crystal	space group	theory	remark	result
amorphous GeSiTeSe (atomic ratio Ge:Si:Te:Se = 5:14:59.1:21.9)	-	r²SCAN+D3	a learned potential made the glass	formation energy -0.044 eV/atom
2H-AuAlO2	P63/mmc	r2SCAN	-	electrons per atom (filled shells, Au 5d) 9.6; band centre from the valence band top (filled shells, Au 5d) -3.66 eV; electrons per atom (filled shells, Al 3p) 0.7; band centre from the valence band top (filled shells, Al 3p) -6.20 eV; electrons per atom (filled shells, O 2p) 5.1; band centre from the valence band top (filled shells, O 2p) -5.32 eV